DFT results

r2SCAN meta-GGA gives Ba₃GaO₅ in I4/mcm a Fermi-level density of states of 0.58 per eV per atom.
r2SCAN meta-GGA gives Rh₂SbSn in Pmn2₁ a Fermi-level density of states of 0.17 per eV per atom.
r2SCAN meta-GGA gives CTi₂ in R3̄m a Fermi-level density of states of 0.67 per eV per atom.
r2SCAN meta-GGA gives Ba2Ir3AgSn4 in P-4m2 a Fermi-level density of states of 0.70 per eV per atom.
r2SCAN meta-GGA predicts that EuGe₄Ni₉ in I4/mcm has a Fermi-level density of states of 0.83 per eV per atom.
r2SCAN meta-GGA predicts that FeLaSi₂ in Cmcm has a Fermi-level density of states of 0.39 per eV per atom.
r2SCAN meta-GGA predicts that Au₃PtY₄ in Pmm2 has a Fermi-level density of states of 0.65 per eV per atom.
r2SCAN meta-GGA predicts that AlGe₂Sc₂ in Immm has a Fermi-level density of states of 0.47 per eV per atom.
r2SCAN meta-GGA predicts that AsPd₄Sb₂Tl in Imm2 has a Fermi-level density of states of 0.39 per eV per atom.
r2SCAN+rVV10 gives Cu₂GeHgSe₃Te in Cm a Fermi-level density of states of 0.011 per eV per atom.
r2SCAN meta-GGA gives GaHfRuSc in P4mm a Fermi-level density of states of 0.29 per eV per atom.
r2SCAN meta-GGA gives Ni₅Pt₆Ti in Cmmm a Fermi-level density of states of 0.80 per eV per atom.
r2SCAN meta-GGA predicts that Ga₂MgRu in Cmcm has a Fermi-level density of states of 0.28 per eV per atom.
r2SCAN meta-GGA gives Y3Pd2In4 in P-6 a Fermi-level density of states of 0.37 per eV per atom.
r2SCAN meta-GGA predicts that V6FePt in Pm-3 has a Fermi-level density of states of 0.65 per eV per atom.
r2SCAN meta-GGA gives Ga₂La₅Te in I4/mcm a Fermi-level density of states of 0.89 per eV per atom.
r2SCAN meta-GGA gives CuNaSe₃ in C2/c a Fermi-level density of states of 0.30 per eV per atom.
r2SCAN meta-GGA gives D019 Mg₀.₂₅Cd₀.₇₅ in P6₃/mmc a Fermi-level density of states of 0.28 per eV per atom.
r2SCAN meta-GGA predicts that Ce5Mn2B6 in R-3m has a Fermi-level density of states of 0.82 per eV per atom.
r2SCAN meta-GGA gives Au₃Ni₈Zr in R3m a Fermi-level density of states of 0.71 per eV per atom.
r2SCAN meta-GGA gives Ba₉Nb₁₀O₃₀ in P1̄ a Fermi-level density of states of 0.24 per eV per atom.
r2SCAN meta-GGA gives Al₂In₂Sr in I4/mmm a Fermi-level density of states of 0.24 per eV per atom.
r2SCAN+rVV10 predicts that La4AsP2S in Imma has a Fermi-level density of states of 0.25 per eV per atom.
r2SCAN meta-GGA predicts that AsCa₂Pd₂ in Immm has a Fermi-level density of states of 0.22 per eV per atom.
r2SCAN meta-GGA predicts that Pd₂Te in Pnma has a Fermi-level density of states of 0.49 per eV per atom.
r2SCAN meta-GGA predicts that Al₂NbPd₃ in P4/mmm has a Fermi-level density of states of 0.60 per eV per atom.
r2SCAN+rVV10 gives ordered Y₂BiAs₀.₅P₀.₅ in P2/m a Fermi-level density of states of 0.14 per eV per atom.
r2SCAN meta-GGA gives Co₂ScSn in P6₃/mmc a Fermi-level density of states of 0.48 per eV per atom.
r2SCAN meta-GGA predicts that Ni₇Zn₃ in C2/m has a Fermi-level density of states of 0.60 per eV per atom.
r2SCAN meta-GGA gives GePd₆Y₂ in P3̄m1 a Fermi-level density of states of 0.40 per eV per atom.
r2SCAN meta-GGA predicts that Ta2Ru3Pd3 in Pmmm has a Fermi-level density of states of 0.61 per eV per atom.
r2SCAN meta-GGA gives CuNi₃Pd₄ in C2/m a Fermi-level density of states of 0.80 per eV per atom.